Simulation summary

HSE06 predicts that a sheet of hafnium(IV) sulfide has a conduction band minimum below the vacuum level of 4.83 eV. SCAN gives a sheet of Hg6TeS3Se2 (+2.4% biaxial strain in its plane) (remark: doubtful) a conduction band minimum below the vacuum level of 5.08 eV. r²SCAN predicts that the (112̄0) facet of ZnIn₂SnO₆ in R3, No. 146 (outermost layer O, subsurface O and O, from the bulk band edges) has a conduction band minimum below the vacuum level of 5.49 eV. r²SCAN gives the (001) surface of Na2ZrGe2O7 in P-1 (ending in NaO over GeO2, from the bulk band edges) a conduction band minimum below the vacuum level of 2.56 eV. PBEsol predicts that the (100) surface of Hg2ZnS3 in Cmc21 (12.1 Å film) has a conduction band minimum below the vacuum level of 4.71 eV. HSE06 gives the (31-1) surface of Zn2Ti3O8 in C2/m (ending in O over O and Ti, from the bulk band edges) a conduction band minimum below the vacuum level of 4.19 eV. r²SCAN gives the (114) surface of Nd4PdO7 in P-1 (ending in O over Nd4PdO5, from the bulk band edges) (remark: 4f levels left out) a conduction band minimum below the vacuum level of 3.04 eV. HISS gives the (010) facet of YScIn₂N₄ in P2₁/m, No. 11 (t_film = 6.6 Å) a conduction band minimum below the vacuum level of 3.24 eV. r²SCAN predicts that the (101̄) facet of TlFe₂S₃ in P2₁/m, No. 11 (outermost layer Tl, subsurface S, from the bulk band edges) has a conduction band minimum below the vacuum level of 4.23 eV. HSE06 predicts that the (112̄4) facet of barium rhenium hydride in P6₃/mmc, No. 194 (outermost layer a half-occupied layer of H, subsurface H, a half-occupied layer of H, a half-occupied layer of H and BaReH, from the bulk band edges) has a conduction band minimum below the vacuum level of 2.34 eV. r2SCAN+rVV10 predicts that the (112) surface of C16H12MnN2O4 in P-1 (ending in H (out of CH) over O (out of OH2), N, half a plane of C, H, 2 H (out of OH2), C (out of CH) and C, from the bulk band edges) has a conduction band minimum below the vacuum level of 3.82 eV. HSE06 gives the (112̄0) facet of ordered Cd₀.₂Zn₀.₈Se₀.₄Te₀.₆ in R3m, No. 160 (t_film = 8.4 Å) a conduction band minimum below the vacuum level of 3.43 eV. HSE06 gives the (0001) surface of LiRuF6 in R-3 (ending in half a plane of Li over 3 F, from the bulk band edges) a conduction band minimum below the vacuum level of 7.26 eV. HSE06 gives the (100) facet of manganese silicon nitride in Pna2₁, No. 33 (outermost layer N, subsurface MnSi, from the bulk band edges) a conduction band minimum below the vacuum level of 1.58 eV. r²SCAN gives the (311) facet of VRuAs in F4̄3m, No. 216 (outermost layer V, subsurface As, from the bulk band edges) a conduction band minimum below the vacuum level of 4.40 eV. HSE06 predicts that a sheet of MnPt₂Se₆ in C2/m, No. 12 (2 layers thick) has a conduction band minimum below the vacuum level of 5.05 eV.